Simulation summary

Compound  Symmetry  Method  Remark  Result
NiRh2Se4  C2/m, #12  DFT-r2SCAN  -  unit cell volume 257.6 Å³; number of atoms in the cell 14; volume per atom 18.40 Å³
Zn2NI  Pnma, #62  r2SCAN+rVV10  -  unit cell volume (16 atoms) 312.3 Å³
Sr3La4O9  R3, #146  DFT-PBEsol  -  unit cell volume (hexagonal axes) 875.3 Å³; number of atoms in the cell 48
RbBeI3  C2/m  DFT-r2SCAN  -  unit cell volume 796.3 Å³; number of formula units Z 4
Be6Si4CO12  I-43m, #217  DFT-r2SCAN  -  unit cell volume 408.9 Å³; number of formula units Z 2
YCuSb2  P4/nmm, #129  DFT-PBEsol  -  unit cell volume (Z = 2) 175.2 Å³
Zn2SSe  P-4m2, #115  PBE+D3  doubtful  unit cell volume 83.14 Å³; number of formula units Z 1
Ta24W7Ge  Fm-3m, #225  DFT-r2SCAN  -  unit cell volume (Z = 4) 2218 Å³
SrP  C2/m, #12  r2SCAN+SOC  -  unit cell volume (Z = 8) 502.0 Å³
LaPdZnAl2  Imm2, #44  DFT-r2SCAN  -  unit cell volume (10 atoms) 202.3 Å³
Hg2O  Pn-3m, #224  DFT-PBEsol  -  unit cell volume 136.4 Å³; number of formula units Z 2
Y2InN3  P-3m1, #164  DFT-PBEsol  -  unit cell volume 81.98 Å³; number of atoms in the cell 6
ZrNbMn  Imma, #74  DFT-r2SCAN  -  unit cell volume (12 atoms) 219.6 Å³
Ag3RuS8  R-3  optB86b-vdW  -  unit cell volume (hexagonal axes, Z = 3) 653.8 Å³; volume per atom 18.16 Å³
Sr2Ga2TaSbO10  P-1, #2  DFT-r2SCAN  -  unit cell volume (16 atoms) 215.5 Å³
Ca3BAsO3  P63/mmc, #194  DFT (LDA)  -  unit cell volume 258.6 Å³; number of atoms in the cell 16; volume per atom 16.17 Å³
Ca2Au7Sn2  C2/m, #12  DFT-r2SCAN  -  unit cell volume 472.6 Å³; number of formula units Z 2; volume per atom 21.48 Å³
CsFeInCl6  C2, #5  r2SCAN+U+rVV10  -  unit cell volume 566.3 Å³; number of formula units Z 2
Ti2CoCu  P4/mmm, #123  EAM (force field)  -  unit cell volume (4 atoms) 57.78 Å³; volume per atom 14.45 Å³
Al2PAs  R3m, #160  DFT (LDA)  -  unit cell volume (hexagonal axes) 254.4 Å³; number of formula units Z 3
Cu5In  P-62m, #189  DFT-PBEsol  -  unit cell volume 77.04 Å³; number of atoms in the cell 6
In9Sn2Bi  P4/mmm  DFT-r2SCAN  -  unit cell volume (Z = 1) 327.0 Å³; volume per atom 27.25 Å³
CaSn3Se2S2  P4/mmm, #123  vdW-DF-C09  -  unit cell volume (Z = 1) 204.8 Å³
In2PAs  Pmn21, #31  PET-OMat-S+D3(BJ) (machine-learned potential)  -  unit cell volume 216.1 Å³; number of formula units Z 2